Computed values

DFT (r2SCAN) run on Y5AsS4 (Immm) finished: unit cell volume = 436.6 Å³, number of formula units Z = 2
hybrid DFT (HSE06) run on Ag3SbS2Te2 (No. 5) finished: unit cell volume = 457.2 Å³, number of formula units Z = 2, volume per atom = 28.58 Å³
PET-OMat-S (machine-learned potential) run on MoSiC2 (No. 156) finished: unit cell volume = 139.1 Å³, number of atoms in the cell = 12
HSE12s run on Ir3Ru (Pm-3m) finished: unit cell volume = 54.69 Å³, number of atoms in the cell = 4
DFT (LDA) run on CaO finished: unit cell volume (8 atoms) = 104.5 Å³, volume per atom = 13.07 Å³
DFT (r2SCAN) run on Zr4NiBi2 (I4/mcm) finished: unit cell volume = 646.8 Å³, number of formula units Z = 4
r2SCAN+rVV10 run on AlAsS3 (No. 12) finished: unit cell volume (Z = 4) = 432.2 Å³
hybrid DFT (HSE06) run on Al2InGa2As5 (Cm) finished: unit cell volume = 479.0 Å³, number of atoms in the cell = 20, volume per atom = 23.95 Å³
DFT-PBE run on Zr2Pb3Se7 (No. 139) finished: unit cell volume (Z = 2) = 699.3 Å³
optB88-vdW run on Ge2TeSe (No. 6) finished: unit cell volume (4 atoms) = 105.9 Å³
DFT-PBEsol run on In2O3 (P-3m1) finished: unit cell volume (Z = 1) = 62.77 Å³, volume per atom = 12.55 Å³
DFT (r2SCAN) run on Au2Ba2Ge (No. 63) finished: unit cell volume = 616.2 Å³, number of atoms in the cell = 20, volume per atom = 30.81 Å³
DFT-PBEsol run on Al2In4NSb5 (No. 6) finished: unit cell volume (12 atoms) = 346.0 Å³
rev-vdW-DF2 run on Se3Te2 (No. 9) finished: unit cell volume (Z = 4) = 696.8 Å³, volume per atom = 34.84 Å³
PET-OMAD-S (machine-learned potential) run on GaNb2 (No. 139) finished: unit cell volume = 101.0 Å³, number of formula units Z = 2, volume per atom = 16.83 Å³
r2SCAN+rVV10 run on SnMg25Se27 (No. 107) finished: unit cell volume (106 atoms) = 2203 Å³, volume per atom = 20.78 Å³
DFT-PBEsol run on TaGeSi (No. 123) finished: unit cell volume (6 atoms) = 91.10 Å³
HSE12s run on InPd2Ti (No. 123) finished: unit cell volume = 66.46 Å³, number of atoms in the cell = 4
DFT (LDA) run on MgKBO3 (No. 194) finished: unit cell volume = 127.8 Å³, number of formula units Z = 2
DFT (r2SCAN) run on GaLiGe (No. 216) finished: unit cell volume (Z = 4) = 210.8 Å³, volume per atom = 17.56 Å³
MACE-MPA-0 (machine-learned potential) run on YTiO (P4/nmm) finished: unit cell volume (Z = 2) = 94.33 Å³
DFT (r2SCAN) run on Pt2Ni3Co (No. 2) finished: unit cell volume (12 atoms) = 149.9 Å³, volume per atom = 12.49 Å³
r2SCAN+D3(BJ)+SOC run on MoSiSb (No. 107) finished: unit cell volume (6 atoms) = 100.2 Å³
DFT-PBEsol run on NiPtW (No. 107) finished: unit cell volume (6 atoms) = 81.53 Å³
DFT (r2SCAN) run on InNi9Mn2 (No. 123) finished: unit cell volume (12 atoms) = 139.9 Å³
DFT-PBEsol run on CdPb3SSe3 (No. 99) finished: unit cell volume (8 atoms) = 209.7 Å³
PET-OMAD-S (machine-learned potential) run on VTaC2 (No. 166) finished: unit cell volume (hexagonal axes, Z = 3) = 118.6 Å³
DFT-PBE run on Pd2As (No. 36) finished: unit cell volume (Z = 8) = 382.0 Å³
DFT (LDA) run on CaGeN (No. 129) finished: unit cell volume = 90.66 Å³, number of formula units Z = 2, volume per atom = 15.11 Å³
r2SCAN+SOC run on HgBe3S2Te2 (P3m1) finished: unit cell volume (Z = 1) = 184.0 Å³, volume per atom = 23.01 Å³
DFT (r2SCAN) run on ZrHf3Sc2C3N3 (No. 51) finished: unit cell volume (Z = 2) = 290.4 Å³, volume per atom = 12.10 Å³
DFT (r2SCAN) run on Al4CuCo2 (No. 12) finished: unit cell volume = 188.8 Å³, number of atoms in the cell = 14